Computed values

Calculations on La2IrAu3Ga4 (P4mm) with r2SCAN meta-GGA yield a cell volume V (10 atoms) of 204.4 Å³ and a volume per atom of 20.44 Å³.

With r2SCAN meta-GGA, we obtain for Pd5Mg2Sb (Pbam) a volume of the conventional unit cell (16 atoms) of 255.0 Å³.

Calculations on SbOCl (P2_1/c) with r2SCAN+rVV10 yield a unit cell volume of 240.1 Å³, a number of atoms in the cell of 12 and a volume per atom of 20.01 Å³.

Calculations on VFeO3 (R3) with revPBE yield a conventional cell volume (hexagonal axes) of 309.8 Å³ and a number of formula units Z of 6.

With DFT (PBEsol), we obtain for Al2Ru (P4/mmm) a volume of the conventional unit cell (3 atoms) of 49.61 Å³.

With HSE06 hybrid DFT, we obtain for KCu2VS4 (Ama2) a unit cell volume of 736.0 Å³, a number of formula units Z of 4 and a volume per atom of 23.00 Å³.

With optPBE-vdW, we obtain for AgCu4CoSn2 (Pmm2) a conventional cell volume (Z = 1) of 123.1 Å³.

With DFT-LDA, we obtain for Ni2HfGe (P6_3/mmc) a unit cell volume (Z = 2) of 107.8 Å³.

Calculations on ZnIrU (P-62m) with r2SCAN meta-GGA yield a volume of the conventional unit cell of 168.6 Å³ and a number of atoms in the cell of 9.

Calculations on LiSiAsTe (Pca2_1) with r2SCAN meta-GGA yield a conventional cell volume of 402.7 Å³ and a number of formula units Z of 4.

With r2SCAN+U, we obtain for VAlLa2O6 (P2_1/c) a volume of the conventional unit cell of 230.4 Å³ and a number of formula units Z of 2.

With WC, we obtain for OsCsF6 (R-3m) a volume of the conventional unit cell (hexagonal axes) of 454.7 Å³ and a number of atoms in the cell of 24.

With r2SCAN+U, we obtain for Li2NiCrP2O8 (P2_1/m) a cell volume (Z = 2) of 286.2 Å³ and a volume per atom of 10.22 Å³.

Calculations on ZrCl2 (Pnma) with DFT (PBE) yield a cell volume of 315.2 Å³ and a number of formula units Z of 4.

With DFT (PBEsol), we obtain for Mg5Se2S2Te (Cm) a unit cell volume of 404.2 Å³, a number of formula units Z of 2 and a volume per atom of 20.21 Å³.

With PET-OMAD-S (machine-learned potential), we obtain for W3SiGe5 (C2) a unit cell volume (Z = 2) of 263.3 Å³.

Calculations on YCd4O10B3 (Cm) with r2SCAN+D4 yield a unit cell volume (Z = 2) of 424.8 Å³.

With r2SCANh, we obtain for LiZn5Ta5O21S (Cc) a cell volume V of 1658 Å³ and a number of formula units Z of 4.

With r2SCAN meta-GGA, we obtain for NaHg5 (P6/mmm) a unit cell volume (Z = 1) of 150.7 Å³.

With r2SCAN meta-GGA, we obtain for In2ZnS2Se2 (P1) a unit cell volume of 180.9 Å³ and a number of formula units Z of 1.

With rev-vdW-DF2, we obtain for Ga2SSeTe (Pm) a unit cell volume of 248.4 Å³ and a number of atoms in the cell of 10.

Calculations on BaSrNH (R-3m) with r2SCAN+rVV10 yield a cell volume (hexagonal axes, Z = 6) of 501.8 Å³.

With DFT-LDA, we obtain for Ga2Ni4ZrLa (P-6m2) a cell volume V of 122.3 Å³ and a number of formula units Z of 1.

With DFT (PBEsol), we obtain for ScGa2AlO6 (C2/c) a unit cell volume of 429.9 Å³ and a number of formula units Z of 4.

Calculations on ZnLuGe2 (P4/mmm) with r2SCAN meta-GGA yield a unit cell volume of 72.72 Å³ and a number of formula units Z of 1.

With r2SCAN+rVV10, we obtain for ZnLiNaTe2 (P2/m) a unit cell volume (10 atoms) of 258.3 Å³.

With r2SCAN meta-GGA, we obtain for alpha-Ta2C (P-3m1) a conventional cell volume of 41.41 Å³, a number of formula units Z of 1 and a volume per atom of 13.80 Å³.

With DFT (PBEsol), we obtain for Al3Nb3C5 (P6_3/mmc) a unit cell volume of 243.1 Å³ and a number of atoms in the cell of 22.

Calculations on VNbCa3O8 (Cm) with CHGNet 0.3.0 (machine-learned potential) yield a cell volume of 382.2 Å³ and a number of formula units Z of 2.

Calculations on Al2EuTe4 (P4/nbm) with PBE+U yield a volume of the conventional unit cell of 470.1 Å³, a number of atoms in the cell of 14 and a volume per atom of 33.58 Å³.

With r2SCAN+rVV10, we obtain for WO2I2 (Pnma) a cell volume (Z = 4) of 490.2 Å³ and a volume per atom of 24.51 Å³.

With r2SCAN+rVV10, we obtain for In2Mg13PbAg4Te20 (P1) a unit cell volume of 1324 Å³ and a number of atoms in the cell of 40.